We ran DFT-r2SCAN on BaNi2P2 (I4/mmm) and found that its E_above_hull is 0.0 meV per atom, its E_coh is 4.51 eV per atom, its electronic DOS g(EF) is 0.66 per eV per atom, its bare Sommerfeld coefficient is 7.85 mJ/(mol K²) and its density is 5.73 g/cm³. We ran DFT-r2SCAN on ordered Sc0.25In0.25Al0.5N (I-4) and found that its lowest zone-center optical phonon frequency (negative if imaginary) is 193.2 cm-1, its isotropically averaged linear thermal expansion coefficient (TEC) at room temperature is 3.159 ppm/°C, its Grüneisen coefficient at a temperature of 300 K is 0.729, its molar heat capacity at constant pressure and 300 K is 34.20 J/(mol K) and its third-law entropy at 298.15 K is 28.76 J/(mol K). We ran DFT-r2SCAN on Hf4NbZn5 (P4/mmm) and found that its E_above_hull is 60 meV per atom, its E_coh is 4.10 eV per atom, its electronic DOS g(EF) is 0.22 per eV per atom, its bare Sommerfeld coefficient is 5.2 mJ/(mol K²), its density is 10.87 g/cm³ and its spin-orbit-corrected formation energy per atom is -0.176 eV per atom. We ran PBEsol+DMFT on the (010) surface of CoMnS3 (P21/m) (6.5 Å film) and found that its γ is 25.090 mJ/(mol K²). We ran PET-OMAD-S (machine-learned potential) on RhPTe (P213) and found that its lowest zone-center optical phonon frequency (negative if imaginary) is 103.4 cm-1, its isotropically averaged linear thermal expansion coefficient (TEC) at room temperature is 7.117 ppm/°C, its Grüneisen coefficient at a temperature of 300 K is 1.432, its molar heat capacity at constant pressure and 300 K is 68.40 J/(mol K) and its third-law entropy at 298.15 K is 83.13 J/(mol K). When a (110)-oriented surface of Ta2WMn (Fm-3m) (8.8 Å thick) is calculated with PBEsol+DMFT, the γ is 19.096 mJ/(mol K²). We ran DFT-r2SCAN on LaPd15Bi4 (P4/mmm) and found that its E_above_hull is 33 meV per atom, its E_coh is 4.06 eV per atom, its electronic DOS g(EF) is 0.53 per eV per atom, its bare Sommerfeld coefficient is 25.2 mJ/(mol K²), its density is 12.19 g/cm³ and its spin-orbit-corrected formation energy per atom is -0.286 eV per atom. We ran PBEsol+DMFT on Ni5Ag (P4/mmm) and found that its γ is 128.28 mJ/(mol K²).